Calculated properties

Calculations on AlH₄Th₂(310) surface (space group No. 140) (outermost layer H, subsurface Th) with r2SCAN yield a vacuum work function of 3.11 eV.
With r2SCAN, we obtain for BNNiSm(110) surface (space group No. 129) (spin polarisation off) a vacuum work function of 2.99 eV.
Calculations on NdP₂Rh₂(001) surface (space group No. 129) (outermost layer P, subsurface 2 Rh) with r2SCAN yield a vacuum work function of 4.81 eV.
Calculations on SiTh(101) surface (space group No. 62) (outermost layer a half-occupied layer of Th, subsurface Th and Si) with r2SCAN yield a vacuum work function of 3.02 eV.
With rVV10, we obtain for a sheet of TiCl3 (space group C2/c) (1 layer) a vacuum work function of 5.36 eV.
Calculations on Al₂B₂Mn₃(061) surface (space group No. 65) (outermost layer B, subsurface Mn) with r2SCAN yield a vacuum work function of 4.59 eV.
Calculations on Pb₃SeZr₅(0001) surface (space group No. 193) (outermost layer Zr₂Se, subsurface Zr₃Pb₃) with r2SCAN yield a vacuum work function of 3.11 eV.
With r2SCAN, we obtain for A15 GaNb₃(221) surface a vacuum work function of 3.91 eV.
With r2SCAN, we obtain for C₄Hf₈N(0001) surface (space group No. 166) (outermost layer N, subsurface 4 Hf) a vacuum work function of 4.65 eV.
Calculations on LuOSn(101) surface (space group No. 129) with r2SCAN yield a vacuum work function of 3.82 eV.
With r2SCAN, we obtain for the (101) surface of ZrFe2Si2 (space group I4/mmm) (ending in Si over Fe) a vacuum work function of 4.54 eV.
Calculations on Bi₂In₅Te(001) surface (space group No. 8) (outermost layer In, subsurface Te) with r2SCAN+rVV10 yield a vacuum work function of 4.02 eV.
Calculations on the (001) surface of CaTi3Bi4 (space group Fmmm) with r2SCAN yield a vacuum work function of 3.33 eV.
With r2SCAN, we obtain for tetragonal CuZr₂(100) surface a vacuum work function of 3.44 eV.
Calculations on AlIrTh(0001) surface (space group No. 189) (outermost layer Ir₂Al₃, subsurface Th₃Ir) with r2SCAN yield a vacuum work function of 4.44 eV.
Calculations on GaMnTi₂(100) surface (space group No. 123) (outermost layer MnGa, subsurface 2 Ti) with r2SCAN yield a vacuum work function of 3.90 eV.
Calculations on the (001) surface of MgLa2 (space group Cmcm) (5.7 Å film) with SCAN+rVV10 (remark: doubtful: the cells may differ in a second way, such as a distortion that only some of them made, so their differences needn't come from the stated change) yield a vacuum work function of 3.29 eV.
Calculations on AsCuGeHf(110) surface (space group No. 129) with r2SCAN yield a vacuum work function of 4.27 eV.
With r2SCAN, we obtain for CuGeMn₄(111) surface (space group No. 123) a vacuum work function of 4.02 eV.
With r2SCAN, we obtain for the (011) surface of Y2NiCu (space group Amm2) (ending in half a plane of Y over Y and Ni) a vacuum work function of 2.86 eV.
Calculations on the (100) surface of Ta2MoSi2 (space group P4/mbm) (13.1 Å film) with r2SCAN yield a vacuum work function of 4.54 eV.
With r2SCAN, we obtain for Al₈Mn₄Sc(110) surface (space group No. 139) (outermost layer a half-occupied layer of Mn, subsurface 2 Al) a vacuum work function of 4.40 eV.
With r2SCAN, we obtain for the (110) surface of Zr4Co4Ge7 (space group I4/mmm) (ending in half a plane of Ge over Ge) a vacuum work function of 4.78 eV.
With r2SCAN, we obtain for InScZr₆(100) surface (space group No. 123) (outermost layer ScZr₂In, subsurface 4 Zr) a vacuum work function of 3.59 eV.
With r2SCAN, we obtain for NiS₆Ta₃(0001) surface (space group No. 182) (outermost layer a half-occupied layer of Ni, subsurface 3 S) a vacuum work function of 4.82 eV.
With PBEsol, we obtain for the (110) surface of MnRhPtAl (space group F-43m) (6.4 Å film) a vacuum work function of 4.83 eV.
Calculations on Cu₃Sn(100) surface (space group No. 221) (outermost layer 2 Cu, subsurface CuSn) with r2SCAN yield a vacuum work function of 4.39 eV.
Calculations on the (001) surface of Ta3Te4 (space group C2/m) (ending in Ta over Te) with r2SCAN yield a vacuum work function of 3.38 eV.
Calculations on CaO₉Sr₆Y₂(21̄1̄2) surface (space group No. 162) with r2SCAN+rVV10 yield a vacuum work function of 3.18 eV.
With r2SCAN, we obtain for the (0001) surface of Au2CuZn4 (space group R-3m) (13.6 Å film) a vacuum work function of 4.12 eV.
Calculations on TaW(110) surface (space group No. 221) (outermost layer TaW, subsurface TaW) with r2SCAN yield a vacuum work function of 4.85 eV.
With HSE06, we obtain for FeRh₄Si₂(101̄1) surface (space group No. 166) (10.4 Å thick) a vacuum work function of 4.40 eV.